DFT results

DFT (LDA) predicts that Pb3Hg3SeTeS4 (space group Cm) (remark: doubtful: it includes the strain energy of another functional's geometry) has an E_f of -0.36 eV per atom.
r2SCAN+rVV10 predicts that Y6Bi5Te (yttrium bismuth telluride) (space group C2/m) has an imaginary part of the dielectric constant due to interband transitions at 0.5 eV of 0.34, an imaginary part of the dielectric constant due to interband transitions at 0.75 eV of 0.47, an imaginary part of the dielectric constant due to interband transitions at 1 eV of 3.0, an imaginary part of the dielectric constant due to interband transitions at 1.25 eV of 7.0, an imaginary part of the dielectric constant due to interband transitions at 1.5 eV of 8.4 and an imaginary part of the dielectric constant due to interband transitions at 2 eV of 12.
PET-OMat-S (machine-learned potential) predicts that Ag2ZrSeTe2 (space group Cmc21) has an E_f of -0.51 eV per atom.
DFT-r2SCAN predicts that TiZnInGa intermetallic (space group Pmmm) has an average partial charge on titanium by Bader partitioning of 1.15 e, an average partial charge on zinc by Bader partitioning of -0.31 e, an average partial charge on indium by Bader partitioning of -0.29 e and an average partial charge on gallium by Bader partitioning of -0.55 e.
DFT-r2SCAN predicts that Ti6PdBi2 intermetallic (space group P-62m) has a magnitude of the Bi quadrupole coupling constant of 152 MHz and a highest nuclear quadrupole resonance frequency of bismuth of 25.3 MHz.
DFT-r2SCAN predicts that V4Mn3Fe intermetallic (space group Pmmm) has a volume scaling exponent of the magnetic moment of 1.67 and a bulk modulus B of 95.4 GPa.
r2SCAN+rVV10 gives a tetragonal Nb3Si2 (110)/orthorhombic Zn2SnO4 (010) [spinel (110)] junction (remark: this method failed a lab check: work of separation) an ideal work of separation (W_sep) of 3.82 J/m2.
r2SCAN+rVV10 gives Y6GaAs2 (yttrium gallium arsenide) (space group P-62m) a magnetic moment of 0.67 μB/atom.
r2SCAN with HSE06 band edges predicts that La substituting for Sr in SrCaZnP2 (strontium calcium zinc phosphide) (space group Cmc21) (optimal growth conditions for forming the defect) has an E_f(q = +1, E_F = E_VBM) of -0.30 eV and an E_f(q = 0, E_F = E_VBM) of 0.68 eV.
r2SCAN+rVV10 predicts that amorphous B0.55N0.23H0.22 (2.413 g/cm3) (remark: a learned potential made the glass) has a minimum thermal conductivity κ_min at 300 K from the Cahill model of 2.0 W/(m·K), a high-temperature limit of the Cahill-Pohl minimum thermal conductivity of 4.4 W/(m·K), a longitudinal elastic wave speed of 12.4 km s⁻¹ and a transverse acoustic velocity of 7.45 km s⁻¹.
DFT-r2SCAN gives Na5Gd4Si4O16F (space group I-4) (remark: the magnetic order is undecided) a maximum local moment m_max of 6.87 Bohr magnetons, a μ_0M_s of 0.00 T and a FM stabilisation energy against the most favourable competing order of -1 meV per magnetic atom.
r2SCAN + SOC gives Na4Ga3Si3O12Br sodalite a valence-band spin splitting Δ_v of 0.00 meV and a conduction-band spin splitting of 0.00 meV.
evGW0@r2SCAN predicts that GeBi2Sb2Se7 (space group P-3m1) has a computed band-gap energy of 0.45 eV.
r2SCAN + SOC predicts that free carriers (electrons) in LaAlTe2 (lanthanum aluminum telluride) (space group Pm) (remark: The undoped crystal's own electrons and holes change the coefficient by 10 μV/K or more up to 10¹⁸ per cm³ at 600 K and up to 10¹⁹ at 900 K, and the second set's often at heavier doping and lower temperature too. Those values, of which some even have their sign reversed, hang on the gap, and on giving electrons and holes the same relaxation time. r2SCAN usually makes a gap too narrow. HSE06 gives these bands a gap of 0.56 eV) has a (PF/τ)_max (300 K) of 12 ×10¹⁰ W/(m K² s), a (PF/τ)_max (600 K) of 37 ×10¹⁰ W/(m K² s) and a (PF/τ)_max (900 K) of 61 ×10¹⁰ W/(m K² s).
DFT-r2SCAN gives Ba2PdGa7 intermetallic (space group P-4m2) an unscreened plasma frequency of 4.02 eV, an RMS Fermi velocity of 5.18 ×10⁵ m/s, a product of electrical resistivity ρ and carrier mean free path λ of 18.8 ×10⁻¹⁶ Ω m², a plasma frequency along the direction where it is lowest of 3.20 eV, a highest plasma frequency ω_p in any direction of 4.37 eV and a resistivity–mean free path product along the best axis of 16.0 ×10⁻¹⁶ Ω m².
r2SCAN+rVV10 predicts that SrPb4Se5 (strontium lead selenide) (space group I4/mmm) has a mean atomic volume of 29.3 Å³ per atom.
DFT-r2SCAN predicts that In3Al13S21 (space group Cm) has a stiffness matrix element C44 of 17.4 GPa, a stiffness matrix element C55 of 17.5 GPa, a stiffness matrix element C66 of 19.6 GPa, a stiffness matrix element C15 of -3.2 GPa, a stiffness matrix element C25 of 2.5 GPa and a stiffness matrix element C35 of -3.2 GPa.
DFT-PBEsol predicts that FeAuSb4 (iron gold antimonide) (space group P21/c) has a minimum nearest-neighbour distance of 2.473 Å.
DFT-r2SCAN predicts that K2ZrGe2O7 (space group C2/c) has an rms vibrational amplitude of K in the a direction at 298 K of 0.131 Å, an RMS atomic displacement (K, b axis, 298 K) of 0.105 Å, a K c-axis RMS displacement at 298 K of 0.148 Å, an rms vibrational amplitude of Zr in the a direction at 298 K of 0.066 Å, an RMS atomic displacement (Zr, b axis, 298 K) of 0.068 Å and a Zr c-axis RMS displacement at 298 K of 0.074 Å.
DFT-r2SCAN gives Cs3NpO4(OH)2·3H2O (space group C2/c) a rigidity modulus of 11.3 GPa, a Young modulus of 29.6 GPa, a negative ratio of transverse to axial strain of 0.31, a mass density of 4.50 g cm⁻³, a bulk modulus B of 24.8 GPa and a universal elastic anisotropy index of 0.56.
DFT-r2SCAN gives C substituting for Si adjacent to a Si monovacancy in zinc-blende Si0.5Ge0.5 (compositionally ordered alloy) (remark: C_Si–v_Si(-2) can rearrange into a lower defect; C_Si–v_Si can rearrange into a lower defect; C_Si(0) can rearrange into a lower defect) a pair binding energy (positive means attraction) for (C(Si)–V(Si))⁻² from C(Si)⁰ + V(Si)⁻² of 0.24 eV.
r2SCAN+rVV10 gives AgP3Se6 (space group C2) an average partial charge on silver by Bader partitioning of 0.38 e, an average partial charge on phosphorus by Bader partitioning of 0.42 e and an average partial charge on selenium by Bader partitioning of -0.27 e.
DFT-r2SCAN predicts that LaRuIn5 intermetallic (space group P4/mmm) has an imaginary part of the dielectric constant due to interband transitions at 0.5 eV of 45, an imaginary part of the dielectric constant due to interband transitions at 0.75 eV of 34, an imaginary part of the dielectric constant due to interband transitions at 1 eV of 31, an imaginary part of the dielectric constant due to interband transitions at 1.25 eV of 23, an imaginary part of the dielectric constant due to interband transitions at 1.5 eV of 21 and an imaginary part of the dielectric constant due to interband transitions at 2 eV of 24.
DFT-r2SCAN predicts that ordered AgBSe1.5S0.5 (space group C2) has an energy above the hull (EAH) of 64 meV/atom, a cohesive energy (E_coh) of 3.76 eV per atom and a mass density of 5.75 g cm⁻³.
DFT-r2SCAN gives MnFeGe (manganese iron germanide) (space group Pnma) a μ_0M_s of 1.61 T and a spin polarisation at the Fermi level of 9 %.
a dielectric-dependent hybrid + SOC gives the junction between β-(AlxGa1−x)2O3 (x = 0.25) and β-Al1.5In0.25Ga0.25O3, pseudomorphic on β-Al1.5In0.25Ga0.25O3(−201) (remark: this method failed a lab check: barrier for holes) a band offset VBM(β-Al0.5Ga1.5O3) − VBM(β-Al1.5In0.25Ga0.25O3) of 0.096 eV.
r2SCAN+rVV10 gives a cubic BaSe (100)/orthorhombic AlGaN2 (100) [wurtzite (11-20)] junction, coincidence cell 2 an ideal work of separation (W_sep) of 0.642 J/m2, a shortest interfacial contact distance of 2.60 Å and an interfacial dipole of -1.43 eV.
r2SCAN+rVV10 predicts that the 119Sn Mössbauer effect in SnS2 (tin sulfide) (space group R-3m) has a Sn isomer shift δ (vs. CaSnO3 or SnO2) of 1.08 mm/s, a quadrupole splitting ΔE_Q of Sn of -0.09 mm/s, a Sn-site V_zz of 1.05 ×10²¹ V/m² and a Sn quadrupolar asymmetry parameter η_Q of 0.00.
optPBE-vdW gives K2OsBr6 (space group C2/m) a computed band-gap energy of 0.00 eV.
r2SCAN+rVV10 with HSE06 band edges predicts that a Sn-on-Te antisite defect in Ba5SnTe6 (barium tin telluride) (space group C2/m) (Wyckoff 4i, x = 0.26, y = 0, z = 0.74, growth conditions giving the defect its lowest formation energy) (remark: further charges may be stable) has an E_f(q = +2, E_F = E_VBM) of 0.71 eV, an E_f(q = +1, E_F = E_VBM) of 1.92 eV, an E_f(q = 0, E_F = E_VBM) of 2.96 eV, an E_f(q = -1, E_F = E_VBM) of 4.34 eV and an E_f(q = -2, E_F = E_VBM) of 5.99 eV.
DFT-r2SCAN gives Sr(N3)Br (space group P21/m) an effective mass of electrons of 1.20 m₀.
DFT-r2SCAN gives TiVPd intermetallic (space group P4/nmm) a magnetic moment of 0.00 μB/atom.